r2SCAN+SOC run on C15H12BrN3O [P21] finished: valence spin splitting = 1 meV, conduction spin splitting = 2 meV